DFT results

compound & space group & theory & result \\
\hline
HoVB4 & Pbam & r2SCAN & second-order elastic constant C11 514 GPa; second-order elastic constant C12 77.2 GPa; second-order elastic constant C13 102 GPa; second-order elastic constant C22 514 GPa; second-order elastic constant C23 111 GPa; second-order elastic constant C33 377 GPa \\
NbVB3 & Cmcm & r2SCAN & second-order elastic constant C11 502 GPa; second-order elastic constant C12 168 GPa; second-order elastic constant C13 159 GPa; second-order elastic constant C22 620 GPa; second-order elastic constant C23 113 GPa; second-order elastic constant C33 633 GPa \\
CuCo2(AsO4)2 & P-1 & r²SCAN+U & second-order elastic constant C11 170 GPa; second-order elastic constant C12 77.0 GPa; second-order elastic constant C13 65.5 GPa; second-order elastic constant C22 125 GPa; second-order elastic constant C23 55.3 GPa; second-order elastic constant C33 137 GPa \\
BaAg2CuV2O8 & P-1 & r2SCAN & second-order elastic constant C11 150 GPa; second-order elastic constant C12 66.3 GPa; second-order elastic constant C13 68.9 GPa; second-order elastic constant C22 97.4 GPa; second-order elastic constant C23 60.6 GPa; second-order elastic constant C33 108 GPa \\
LaFe4Si & Cmmm & r2SCAN & second-order elastic constant C44 51.1 GPa; second-order elastic constant C55 85.7 GPa; second-order elastic constant C66 53.3 GPa \\
C17H11NdO11 & P-1 & r²SCAN+rVV10 & second-order elastic constant C24 -4.8 GPa; second-order elastic constant C25 -5.2 GPa; second-order elastic constant C26 5.5 GPa; second-order elastic constant C34 -14.6 GPa; second-order elastic constant C35 1.9 GPa; second-order elastic constant C36 -1.3 GPa \\
Sr2MgIn2 & C2/m & r2SCAN & second-order elastic constant C44 22.9 GPa; second-order elastic constant C55 13.9 GPa; second-order elastic constant C66 23.2 GPa; second-order elastic constant C15 -1.2 GPa; second-order elastic constant C25 -0.9 GPa; second-order elastic constant C35 1.3 GPa \\
BaAg2S2 & P-3m1 & r2SCAN & second-order elastic constant C11 88.7 GPa; second-order elastic constant C12 36.4 GPa; second-order elastic constant C13 38.7 GPa; second-order elastic constant C33 94.9 GPa; second-order elastic constant C44 12.6 GPa; second-order elastic constant C14 3.4 GPa \\
Sb2TeSe2 & R-3m & r²SCAN+rVV10 & second-order elastic constant C11 83.6 GPa; second-order elastic constant C12 26.3 GPa; second-order elastic constant C13 19.7 GPa; second-order elastic constant C33 36.2 GPa; second-order elastic constant C44 21.0 GPa; second-order elastic constant C14 -9.8 GPa \\
monoclinic ZrO2 & - & r2SCAN & second-order elastic constant C46 -9.9 GPa \\
Zn2GeSiN4 & P21 & r2SCAN & second-order elastic constant C11 362 GPa; second-order elastic constant C12 94.1 GPa; second-order elastic constant C13 138 GPa; second-order elastic constant C22 414 GPa; second-order elastic constant C23 106 GPa; second-order elastic constant C33 348 GPa \\
AgCuSe & C2/m & r2SCAN & second-order elastic constant C44 35.0 GPa; second-order elastic constant C55 7.8 GPa; second-order elastic constant C66 17.1 GPa; second-order elastic constant C15 5.3 GPa; second-order elastic constant C25 0.6 GPa; second-order elastic constant C35 0.1 GPa \\